Computed values

We ran r²SCAN on Au₆CaSi₂ [No. 123] and found that its conventional cell volume (9 atoms) is 165.2 Å³. When zinc-blende InSb [F-43m] is calculated with revPBE, the conventional cell volume is 299.9 Å³ and the number of atoms in the cell is 8. When PdCu₅TiY [No. 25] is calculated with HSE12s, the conventional cell volume is 121.5 Å³ and the number of formula units Z is 1. When SnZnCu₂SeTe₃ [No. 8] is calculated with PET-OMAD-S (machine-learned potential), the conventional cell volume (Z = 2) is 426.4 Å³. We ran r²SCAN on LaTaC2 [R-3m] and found that its conventional cell volume (hexagonal axes) is 175.2 Å³ and its number of formula units Z is 3. When Ag₃Eu [No. 225] is calculated with PET-OMat-S (machine-learned potential), the conventional cell volume (16 atoms) is 363.2 Å³ and the volume per atom is 22.70 Å³. When TaMn₂RbS₄ [No. 8] is calculated with r²SCAN+rVV10, the conventional cell volume is 454.9 Å³ and the number of formula units Z is 2. When MoW2Se9 [Cmmm] is calculated with PET-MAD-S 1.6 (machine-learned potential), the conventional cell volume (24 atoms) is 755.1 Å³ and the volume per atom is 31.46 Å³. We ran r²SCAN on InSnSeS [No. 160] and found that its conventional cell volume (hexagonal axes) is 301.3 Å³ and its number of atoms in the cell is 12. We ran r²SCAN+U on Sr2FeNpO6 [P21/c] and found that its conventional cell volume is 276.0 Å³, its number of formula units Z is 2 and its volume per atom is 13.80 Å³. We ran BEEF-vdW on Ga₂InRh₂La₃ [No. 38] and found that its conventional cell volume is 399.1 Å³ and its number of formula units Z is 2. When TiZrSr₂O₆ [No. 225] is calculated with PBEsol, the conventional cell volume is 516.6 Å³ and the number of formula units Z is 4. We ran r²SCANh on AIS [No. 166] and found that its conventional cell volume (hexagonal axes, Z = 3) is 239.0 Å³. We ran PBEsol on W₃ZrHf₄C₈ [No. 8] and found that its conventional cell volume is 366.2 Å³, its number of formula units Z is 2 and its volume per atom is 11.44 Å³. We ran PW91 on rock-salt niobium mononitride and found that its conventional cell volume is 86.74 Å³, its number of formula units Z is 4 and its volume per atom is 10.84 Å³. We ran PBE+D3(BJ) on W₄S₃Se₅ [No. 6] and found that its conventional cell volume (12 atoms) is 226.4 Å³ and its volume per atom is 18.87 Å³.